Computed values

With PET-OMAD-S (machine-learned potential), we obtain for CdK4As2 (R-3m, No. 166) a min. optical phonon freq. at Γ (imag. as negative) of 35.14 cm-1, a direction-averaged CLTE at room temperature of 32.32 ppm/°C, an in-plane (⊥ c) coefficient of linear thermal expansion at room temperature of 4.836 ppm/°C, an αc at room temperature of 87.28 ppm/°C, a Grüneisen constant γ at room temperature of 1.328 and a constant-pressure heat capacity (Cp) at room temperature of 177.24 J/(mol K).